Computed values

r2SCAN meta-GGA gives Cu$_{2}$RhLa$_{2}$ in C2/m a resistivity × MFP, worst axis of 28.0 ×10⁻¹⁶ Ω m².
r2SCAN meta-GGA predicts that SrAg2ZnIn in Imm2 (remark: metallic, and in good metals electrons carry most of the heat) has a B/G of 3.78, a v$_{l}$ of 3.32 km/s, a shear sound velocity of 1.47 km/s, a Debye-averaged speed of sound of 1.66 km/s, a T$_{Debye}$ of 173 K and a minimum lattice thermal conductivity of 0.43 W/m-K.
r2SCAN with HSE06 band edges predicts that an O vacancy defect in Sn$_{2}$MgO$_{5}$ in Cmcm (8f site at (0, 0.05, 0.12), most favorable growth conditions for the defect) (remark: further charges may be stable) has a formation energy (E$_{F}$ = E$_{g}$/2) of -0.13 eV.
r2SCAN+rVV10 gives CsYO2 in R-3m a formation energy of -2.97 eV/atom.
r2SCAN meta-GGA predicts that BaRhB$_{2}$O$_{6}$ in R-3 has a C$_{11}$ of 229 GPa, a C$_{12}$ of 81.5 GPa, a C$_{13}$ of 87.7 GPa, a C$_{33}$ of 113 GPa, a C$_{44}$ of 31.2 GPa and a C$_{14}$ of 19.5 GPa.
DFT (PBEsol) gives CuCo$_{2}$La$_{4}$ in R-3m a V/N of 23.5 Å^3/atom.
r2SCAN meta-GGA predicts that Ce3Pa2PuN6 in C2/m has a N(E$_{F}$) including spin-orbit coupling of 0.64 per eV per atom.
DFT-LDA predicts that Mg5Rh4Ga2 in P-1 has a density of states N(E) averaged over approximately E$_{F}$ ± 0.4 eV of 0.271 states/eV per atom.
HSE12s gives the (010) surface of Ru2Co2NiAl5 in Amm2 (8.1 Å film) a net magnetization of 0.31 μB per atom.
r2SCAN meta-GGA gives Na2Ca3B5O8(SO4)2(OH)2Cl in C2/c a square root of the per-axis mean-square displacement (MSD) of O at 298 K of 0.106 Å.
r2SCAN+rVV10 gives amorphous lanthanum tellurium oxide (La/(La+Te) = 0.45) (remark: a learned potential made the glass) a mass density (ρ) of 5.63 g/cm³.
DFT (PBEsol) gives Sn$_{4}$AuIr in P4/mmm a density of states N(E) averaged over approximately E$_{F}$ ± 0.2 eV of 0.378 states/eV per atom, a ħω_p (directional average) of 5.085 eV, an ab-plane unscreened plasma frequency of 4.854 eV, a Drude ħω_p (c-axis component) of 5.518 eV, a (ρλ)_avg over directions of 15.49 10⁻¹⁶ Ω m² and a basal-plane resistivity scaling figure of merit (ρ$_{0λ}$) of 16.80 10⁻¹⁶ Ω m².
rSCAN gives AlAu$_{5}$Hf in P4/mmm a density of states N(E) averaged over approximately E$_{F}$ ± 0.2 eV of 0.465 states/eV per atom.
r2SCAN meta-GGA predicts that Zn$_{3}$Ni$_{2}$ in R-3m has a small-sphere absorption in water over the 400–700 nm range of 19 μm²/μm³ and a small-sphere absorption in water over the 700–1350 nm range of 5.2 μm²/μm³.
r2SCAN meta-GGA predicts that the (010) surface of SrYBS4 in P21/m (ending in S over SrYBS2, from the bulk band edges) has a surface EA of 3.74 eV.
r2SCANh predicts that tetragonal thallium monosulfide in I4/mcm has a calculated direct gap E$_{g}$^dir of 1.77 eV. In the lab, TlS (TlS II, α-NaFeO2 type, R-3m) shows an optical gap of 1.0 eV (298 K, high-pressure phase retained at ambient pressure, uncertainty 0.1 eV, optical absorption).
r2SCAN meta-GGA predicts that KRhNp2S4 in Cmcm has a minimum Rh–S interatomic distance of 2.33 Å, a minimum Np–S interatomic distance of 2.73 Å and a minimum K–S interatomic distance of 3.14 Å.
r2SCAN+rVV10 gives SnCuAg$_{2}$Te$_{4}$ in I-42m a rigidity modulus of 12.1 GPa, an E-modulus of 33.7 GPa, a Poisson ratio of 0.39, a calculated density of 6.22 g/cm³, an inverse volume compressibility of 50.1 GPa and an A$_{U}$ of 0.98.
r2SCAN meta-GGA gives TaCo in Pm-3m (-3% biaxial strain in the (001) plane) (remark: not the ground state) a net magnetization of 0.92 μB per atom.
r2SCAN meta-GGA gives AgAuZn3 in Pnma an unscreened Drude plasma frequency ħω_p of 6.68 eV, an unscreened plasma energy (minimum over polarisation directions) of 6.19 eV, a position of the lowest plasmon resonance of 10.31 eV, a plasmonic figure of merit −ε′/ε″ at 633 nm of 1.2, a solar absorptance of an opaque sample of 21 % and a luminous transmittance of a 10 nm thick film of 23 %.
r2SCAN meta-GGA gives Ga$_{2}$SiSe in I-42d (at T = 300 K) a 100 × F$_{cubic}$/F$_{harmonic}$ at classical thermal displacements of 17, a four-phonon share of heat-carrying phonon scattering in per cent of 9 and a coherence contribution to lattice thermal conductivity in percent of 1.
r2SCAN meta-GGA predicts that ZnMnSe2 in P3m1 has a rigidity modulus of 20.7 GPa, an E-modulus of 55.5 GPa, a Poisson ratio of 0.34, a calculated density of 4.83 g/cm³, an inverse volume compressibility of 57.4 GPa and an A$_{U}$ of 0.23. As measured, Zn0.5Mn0.5Se (alloy) has a bulk modulus of 55 GPa (ultrasonic). As measured, Zn0.5Mn0.5Se (alloy, wurtzite, P63mc) has a density of 4.7869 g/cm³ (X-ray density, X-ray diffraction).
r2SCAN meta-GGA predicts that monoclinic BaNbF₇ in P2₁/m (at a temperature of 300 K) has a 100 × F$_{cubic}$/F$_{harmonic}$ at classical thermal displacements of 17, a four-phonon share of heat-carrying phonon scattering in per cent of 34 and a coherence contribution to lattice thermal conductivity in percent of 41.
HSE06 hybrid DFT gives TiNb$_{2}$HfO$_{8}$ in C2 a density of states N(E) averaged over approximately E$_{F}$ ± 0.4 eV of 0.106 states/eV per atom and a maximum spin magnetic moment on a single atom of 0.752 Bohr magnetons.